First-principles data

[r2SCAN] Cu2Au5 (C2/c): net moment per formula unit = 0.00 μB
[PBEsol] La2MnAlO6 (P4/mmm) (remark: other calculations of this phase find no net moment): net moment per formula unit = 3.33 μB
[r²SCAN+U] Na5Ni3F18 (P312): net moment per formula unit = 1.00 μB
[r²SCAN+rVV10] CoPtTe4 (C2/m): net moment per formula unit = 0.00 μB
[r2SCAN] Ti6Be23 (Fm-3m): net moment per formula unit = 2.76 μB
[r²SCAN+rVV10] Zr2TiS3Cl3 (P-1): net moment per formula unit = 0.00 μB
[r2SCAN] gadolinium orthosilicate (P2_1/c): net moment per formula unit = 0.00 μB
[r²SCAN+rVV10] Cs2CaTe2 (Cmc2_1): net moment per formula unit = 0.00 μB
[r²SCAN+rVV10] LaMnSe3 (P21/c): net moment per formula unit = 0.00 μB
[r²SCAN+rVV10] CsSc18As12Te9 (P-62m): net moment per formula unit = 0.00 μB
[r2SCAN] Li2Ca2MgTl5 (P4/mbm): net moment per formula unit = 0.00 μB
[PBEsol+SOC] TiInF6 (R-3) (remark: another spin order may be lower): net moment per formula unit = 1.00 μB
[PBEsol] LiFe6Ge4 (R-3m) (remark: other calculations of this phase find no net moment): net moment per formula unit = 9.30 μB
[r²SCAN+rVV10] Zn2CrS4 (C2/m): net moment per formula unit = 0.00 μB
[HSE06] BaRuAsO6 (P312) (remark: not the ground state): net moment per formula unit = 3.00 μB
[r2SCAN] Mn4B (Pm-3m): net moment per formula unit = 4.78 μB
[r²SCAN+rVV10] molybdenum(III) iodide (R-3): net moment per formula unit = 0.00 μB
[r2SCAN] Sc3Zr6In (P2_1/m): net moment per formula unit = 0.00 μB
[BEEF-vdW] Mg3CoMn6O16 (P3m1) (remark: not the ground state): net moment per formula unit = 21.00 μB
[r²SCAN+U] BaCo3(P2O7)2 (P2_1/c): net moment per formula unit = 0.00 μB
[OFR2] UCo2Ge2 (I4/mmm) (remark: doubtful: the run may have ended in a false, metastable or unconverged electronic or spin state): net moment per formula unit = 0.31 μB
[r2SCAN] zirconium nitride fluoride (P2_1/c): net moment per formula unit = 0.00 μB
[r2SCAN] Ga2GeS (Pna2_1): net moment per formula unit = 0.00 μB
[r2SCAN] cuprostibite (dicopper antimonide): net moment per formula unit = 0.00 μB